Simulation summary

Crystal  Space group  System  experimental value  Functional  Remark  Result
orthorhombic SRO (SrRuO3)  #63  -  -  DFT-r2SCAN  -  Ru 4d orbital occupancy per atom 5.9; VBM-referenced center of mass of the occupied Ru 4d partial DOS -3.41 eV; O 2p orbital occupancy per atom 5.0; VBM-referenced center of mass of the occupied O 2p partial DOS -3.82 eV
monoclinic Sn6Se5S  #12  Mössbauer signal from 119Sn nuclei  -  r2SCAN+rVV10  -  ⟨δ⟩ relative to CaSnO3 or SnO2 3.71 mm/s
Lu2CuPo2O6(SO4)2  P-1  -  -  r2SCAN+U  -  E_f -2.0 eV atom⁻¹
monoclinic Nd2B5  #15  -  -  DFT-r2SCAN  -  elastic tensor component C11 233 GPa; elastic tensor component C12 29.8 GPa; elastic tensor component C13 70.5 GPa; elastic tensor component C22 299 GPa; elastic tensor component C23 41.2 GPa; elastic tensor component C33 272 GPa
monoclinic Cs2LaPuSe4  #10  -  -  r2SCAN+rVV10 shifted to the HSE06 gap  -  n(0) 2.20; optical permittivity ε_opt 4.83; n(589 nm) 2.33; double refraction at long wavelengths 0.133; Δn at 589 nm 0.206; direct absorption onset at α = 1 μm⁻¹ 2.57 eV
triclinic WRh  #2  -  WRh (phase not stated): band gap = 0 eV (a metal, no gap)  DFT-HSE06  -  calculated bandgap 0.0 eV
tetragonal ordered Ge0.25Si0.75  #115  -  -  DFT-r2SCAN  -  highest phonon frequency ω_max 494 1/cm; average phonon frequency 300 1/cm; Debye temperature Θ_D based on the mean phonon frequency ⟨ω⟩ 576 K; maximum phonon gap width Δω_max 23 1/cm; ZPE 55.9 meV atom⁻¹; specific heat at constant volume at 298 K 0.523 J/g·K
tetragonal MgGa2GeN4  #121  interstitial silver (Ag_i)  -  a hydrogen-like model (on r2SCAN's band mass)  a hydrogen-like estimate  donor transition level below the conduction band minimum 0.03 eV
monoclinic Sc2Zr3N6  #12  -  -  DFT-r2SCAN  -  mass per unit volume 5.28 g cm⁻³; E_hull (compound itself excluded from the hull) 52 meV atom⁻¹; cohesive energy (E_coh) 6.79 eV atom⁻¹
tetragonal ZrVSi  #129  -  -  DFT-r2SCAN  -  centroid of the Zr-projected phonon DOS 183 1/cm; centroid of the V-projected phonon DOS 244 1/cm; centroid of the Si-projected phonon DOS 334 1/cm
monoclinic CuCoTe4  #12  -  -  DFT-r2SCAN  -  average net Bader charge per Cu atom 0.18 e; average net Bader charge per Co atom 0.16 e; average net Bader charge per Te atom -0.09 e
ZnSn2O5  Cmcm  -  -  DFT-r2SCAN  -  average voltage vs. Li down to 1.5 V 1.98 V; Li storage capacity down to 1.5 V 187 mAh/g; volume expansion on discharge to 1.5 V vs. Li metal 19 %; fraction of the capacity that full reduction of Sn could account for 100 %
tetragonal La2ScPt3Sn4  #115  -  -  DFT-r2SCAN  -  distance between the nearest platinum and tin atoms 2.65 Å; distance between the nearest scandium and tin atoms 2.83 Å; distance between the nearest lanthanum and tin atoms 3.42 Å
Ce2Zn5Sn  Cmcm  -  -  DFT-r2SCAN  -  net spin magnetic moment including spin–orbit interaction 1.98 μB per formula unit
amorphous Ge29Si9Te62  -  -  -  a learned potential  -  ρ_mass 5.018 g cm⁻³; atomic number density ρ_0 29.426 atoms/nm³; ⟨r⟩ 2.819
monoclinic ordered Sn3AsTe1.5S0.5  #12  -  -  r2SCAN+rVV10  -  optical absorption per unit volume of a small spherical particle in water between 400 and 700 nm 8.4 μm²/μm³; optical absorption per unit volume of a small spherical particle in water between 700 and 1350 nm 2.7 μm²/μm³